Simulation summary

Formula & Method & Remark & RI at 1550 nm \\
\hline
amorphous As21Ge18Se61 & r2SCAN with HSE06's shift & a learned potential made the glass & 2.631 \\
amorphous As35S20Se45 & r2SCAN with HSE06's shift & a learned potential made the glass & 2.698 \\
amorphous Sb19Te47Se34 & r2SCAN with HSE06's shift & a learned potential made the glass & 4.372 \\
amorphous Ga14Sb25Te61 & r2SCAN with HSE06's shift & a learned potential made the glass & 4.224 \\